At the r²SCAN with HSE06 band edges level, a H interstitial defect (Hᵢ) in Be₂RbP₃O₁₀ (C2/c) (in the growth that favours it most) shows a defect formation energy of the +1 charge state for EF at the valence band edge of -2.13 eV and a defect formation energy of the -1 charge state for EF at the valence band edge of 6.03 eV.
At the r²SCAN+rVV10 with HSE06 band edges level, substitutional Se on the S site (SeS) in barium hexathiodiphosphate(IV) (Ba₂P₂S₆) (P2₁/c) (site 4e at 0.31 0.53 0.25, in the growth that favours it most) (remark: further charges may be stable) shows a defect formation energy of the 0 charge state for EF at the valence band edge of 0.05 eV.